At the CHGNet 0.3.0 (machine-learned potential) level, TlNiAlF6 [P312] shows a conventional cell volume of 143.8 Å³ and a number of formula units Z of 1.

According to r²SCAN, Y4BiO4Br [Imma, No. 74] has a volume of the conventional unit cell (Z = 4) of 773.6 Å³.

At the r²SCAN level, 2H-ScCuO2 [P63/mmc] shows a cell volume (8 atoms) of 101.7 Å³ and a volume per atom of 12.71 Å³.

At the r²SCAN level, PbHg5S2Te4 [P3m1, No. 156] shows a cell volume V (Z = 1) of 406.3 Å³.

According to r²SCAN+rVV10, Ca3In4N3 [I4/mmm, No. 139] has a volume of the conventional unit cell (20 atoms) of 376.0 Å³ and a volume per atom of 18.80 Å³.

According to r²SCAN+D3(BJ)-ATM, CaScHf2N4 [Imma, No. 74] has a cell volume (Z = 4) of 385.9 Å³.

At the LAK level, C14 NbMn2 shows a unit cell volume (12 atoms) of 193.3 Å³.

At the Vashishta (force field) level, 2H-SiC [P63mc, No. 186] shows a cell volume V of 40.69 Å³, a number of formula units Z of 2 and a volume per atom of 10.17 Å³.

At the PET-OMat-S (machine-learned potential) level, Sc2Cd [Cmcm, No. 63] shows a unit cell volume (Z = 4) of 276.5 Å³.

According to r²SCAN+U+rVV10, Na2MnGeBr6 [R3] has a volume of the conventional unit cell (hexagonal axes, Z = 3) of 831.9 Å³.

According to r²SCAN, MgAg2GeTe4 [P1, No. 1] has a volume of the unit cell of 510.8 Å³ and a number of formula units Z of 2.

At the r²SCAN-L level, CsSiS3 [P-1] shows a unit cell volume of 279.5 Å³ and a number of atoms in the cell of 10.